non-crystalline (ZrO2)0.684(Y2O3)0.316 by r²SCAN+rVV10 (remark: a learned potential made the glass; this method failed its lab check; its conductivities tend to be low) → harmonic Allen-Feldman heat conductivity at 300 K 0.977 W/(m·K), thermal diffusivity κ/(ρc) at 300 K 0.408 mm²/s
C9H9N3O4 in P-1 by r²SCAN+rVV10 → single-crystal elastic constant C44 17.5 GPa, single-crystal elastic constant C55 7.6 GPa, single-crystal elastic constant C66 4.1 GPa, single-crystal elastic constant C14 -1.1 GPa, single-crystal elastic constant C15 3.5 GPa, single-crystal elastic constant C16 -0.7 GPa
K2NaBiO4 in I-4 by r²SCAN shifted to the HSE06 gap → static refractive index n(0) 1.77, electronic part of the relative permittivity (ε_el) 3.15, optical constant n at 589 nm 1.85, long-wavelength Δn 0.035, optical birefringence at 589 nm 0.030, Abbe number V_d 12
LaPt3S4 in Pm-3n by DFT (LDA) → net spin moment 0.0 μB/atom
MgMnGaO4 in P4122 by r²SCAN+U → avg. Bader charge (Mg) 1.75 e, avg. Bader charge (Mn) 1.83 e, avg. Bader charge (Ga) 1.94 e, avg. Bader charge (O) -1.38 e
double perovskite LiLa2SbO6 by DFT-r2SCAN → 1D u_rms(Li) at 0 K 0.092 Å, 1D u_rms(La) at 0 K 0.034 Å, 1D u_rms(Sb) at 0 K 0.029 Å, 1D u_rms(O) at 0 K 0.058 Å
ZnGa2TeSe3 in P1 by r²SCAN+rVV10 and r²SCAN → electron Fröhlich parameter α_e 0.345, polaron binding energy for electrons 9.8 meV, electron polaron effective mass 0.17 m_0, hole Fröhlich parameter α_h 0.642, hole polaron binding energy 18 meV, mean longitudinal optical phonon energy 28 meV
Cs3ZnBr5 in I4/mcm by r²SCAN+rVV10 → effective mass of conduction electrons within the a–b plane 0.44 m_0, electron effective mass along the c axis 0.39 m_0
non-crystalline SiO2–Y2O3 (94.2 mol% SiO2, 5.8 mol% Y2O3) by DFT-r2SCAN (remark: a learned potential made the glass) → DC dielectric constant 5.143
Si2N2O in Cmc21, B on Si's site next to N on O's site by DFT-HSE06 → E(+/2+) - E_VBM 0.43 eV, E_CBM - E(+/2+) 6.18 eV, E(0/+) - E_VBM 0.87 eV, E_CBM - E(0/+) 5.73 eV, E(-/0) - E_VBM 1.86 eV, E_CBM - E(-/0) 4.75 eV
Ti3V3Sn2 in Pmm2 by DFT-r2SCAN → maximum sphere-projected spin moment 1.77 Bohr magnetons
Hf4TaC5 in R-3m, (0001) surface, ending in half a plane of Ta over C by DFT-r2SCAN → work function φ 3.6 eV